Crystal  Symmetry  Case  Theory  Sommerfeld parameter γ [mJ/(mol K²)]  experimental value
monoclinic Au4Ni3  Cm  -  PBEsol+DMFT  38.087  -
HfNb2Se6  P-31m  -  PBEsol+DMFT  13.617  -
hexagonal SrNiS3  P6_3/mmc  -  PBEsol+DMFT  3.940  -
cubic CoSn2  Fm-3m  -  PBEsol+DMFT  4.839  -
tetragonal NaPdTl2F6  I4/mmm  -  PBEsol+DMFT  10.55  -
tetragonal TaTiCo2  P4/mmm  -3% uniaxial strain parallel to [001]  PBEsol+DMFT  15.136  -
V2GaC MAX phase  -  -  PBEsol+DMFT  6.524  -
tetragonal TiFe3Al2  P4/mmm  (101) face, 10.9 Å thick film  PBEsol+DMFT  51.852  -
TiPtTe4  P2/m  -  PBEsol+DMFT  10.734  -
tetragonal Pt4NiCu5  P4/mmm  -  PBEsol+DMFT  27.35  -
monoclinic Ir2CoNi  C2/m  +1.5% uniaxial strain parallel to [100]  PBEsol+DMFT  35.088  -
Ni3Se4  Fd-3m  +1.5% biaxial strain in the (001) plane, other dimensions held  PBEsol+DMFT  15.855  -
orthorhombic Ta2FeCoNi4  Cmmm  -  PBEsol+DMFT  55.320  -
rhombohedral Ca2PtNi3  R-3m  -  PBEsol+DMFT  22.008  -
Nb3Te4  P63/m  -  PBEsol+DMFT  11.753  Sommerfeld coefficient 18.69 mJ/(mol K²)
rhombohedral TiTaCN  R3m  (11-20) face, 4.6 Å thick film  PBEsol+DMFT  5.924  -
VHf2SeS5  Cm  -  PBEsol+DMFT  43.425  -
rhombohedral Ti3NiS6  R-3  -  PBEsol+DMFT  11.91  Ni0.3333TiS2 (alloy): Sommerfeld coefficient 10 mJ/(mol K²)
rhombohedral V3Mo3Sb2  R32  (10-10) face, 4.1 Å thick film  PBEsol+DMFT  24.024  -
tetragonal HfNi7As2  I4/mmm  -  PBEsol+DMFT  21.19  -
hexagonal TiCo7  P-6m2  -  PBEsol+DMFT  55.504  -
CoSn  Pm-3m  on the lattice of CoAl  PBEsol+DMFT  3.696  -
BaMn3As3  P63/m  (0001) surface, 10.2 Å film  PBEsol+DMFT  65.093  -
monoclinic TaVSe4  P2/m  -  PBEsol+DMFT  25.086  -